First-principles data

We ran r2SCAN+rVV10 on C16H20FeLiN (P-1) and found that its cell volume (78 atoms) is 635.7 Å³.
When Ru6CoRh (Pm-3, no. 200) is calculated with DFT (PBEsol), the conventional cell volume is 106.8 Å³ and the number of formula units Z is 1.
When La2PtGa (Amm2) is calculated with r2SCAN meta-GGA, the unit-cell volume is 212.1 Å³ and the number of atoms in the cell is 8.
We ran r2SCAN meta-GGA on Sc2BeSi2 (P4/mbm, no. 127) and found that its conventional cell volume is 162.3 Å³, its number of formula units Z is 2 and its volume per atom is 16.23 Å³.
We ran r2SCAN meta-GGA on Sr2Pd3AgBi4 (P-4m2, no. 115) and found that its unit cell volume (10 atoms) is 261.7 Å³.
We ran r2SCAN meta-GGA on SrZnBiSb (I4/mmm, no. 139) and found that its unit cell volume (16 atoms) is 465.3 Å³ and its volume per atom is 29.08 Å³.
We ran DFT (PBEsol) on LiNbO3 (lithium niobate) (C2/m, no. 12) and found that its conventional cell volume is 238.0 Å³, its number of atoms in the cell is 20 and its volume per atom is 11.90 Å³.
When corundum-type Mg4Ta2O9 is calculated with r2SCAN meta-GGA, the unit-cell volume (30 atoms) is 322.3 Å³.
When HAlSeO5 (C2/c) is calculated with HSE06 hybrid DFT, the unit cell volume (Z = 4) is 339.6 Å³.
We ran DFT (PBE) on SrSiF6 (F-43m) and found that its unit cell volume is 460.8 Å³, its number of formula units Z is 4 and its volume per atom is 14.40 Å³.
We ran HSE06 hybrid DFT on Y2NbVO8 (I-4, no. 82) and found that its unit cell volume (Z = 2) is 289.9 Å³ and its volume per atom is 12.08 Å³.
When ordered AlSe0.5S0.5 (R3m, no. 160) is calculated with PBEsol+D3, the unit-cell volume (hexagonal axes) is 271.7 Å³, the number of atoms in the cell is 12 and the volume per atom is 22.64 Å³.
When CaMgB14 (Imma, no. 74) is calculated with r2SCAN meta-GGA, the unit cell volume is 520.3 Å³, the number of atoms in the cell is 64 and the volume per atom is 8.130 Å³.
When LiTi3O4 (P-31m, no. 162) is calculated with r2SCAN meta-GGA, the volume of the conventional unit cell is 165.6 Å³, the number of formula units Z is 2 and the volume per atom is 10.35 Å³.
We ran WC on MgTi5 (P-6m2) and found that its conventional cell volume (6 atoms) is 105.0 Å³ and its volume per atom is 17.49 Å³.
When CaLa2Ga3 (P4/mmm, no. 123) is calculated with OFR2, the unit cell volume (6 atoms) is 150.3 Å³ and the volume per atom is 25.05 Å³.
We ran BEEF-vdW on Mn3Al2Si3O12 (Ia-3d) and found that its volume of the conventional unit cell (Z = 8) is 1624 Å³ and its volume per atom is 10.15 Å³.
When SnMgO2 (Cm, no. 8) is calculated with rev-vdW-DF2, the unit-cell volume (16 atoms) is 222.4 Å³.
We ran r2SCAN meta-GGA on Ba2ScAsS6 (Fm-3m, no. 225) and found that its conventional cell volume is 948.6 Å³ and its number of atoms in the cell is 40.
We ran r2SCANh on half-Heusler titanium nickel tin and found that its cell volume is 203.8 Å³ and its number of atoms in the cell is 12.
We ran DFT (PBE) on GeBiSbSe4 (I-4m2, no. 119) and found that its cell volume is 394.7 Å³ and its number of atoms in the cell is 14.
We ran r2SCAN meta-GGA on Au6InGe (Fmmm, no. 69) and found that its unit-cell volume (Z = 4) is 590.5 Å³ and its volume per atom is 18.45 Å³.
When TbVO4 (I41/amd) is calculated with r2SCAN+rVV10, the cell volume V is 319.2 Å³ and the number of atoms in the cell is 24.
We ran GFN1-xTB (tight binding) on Sn3Si2 (R-3m, no. 166) and found that its volume of the conventional unit cell (hexagonal axes) is 859.2 Å³ and its number of formula units Z is 6.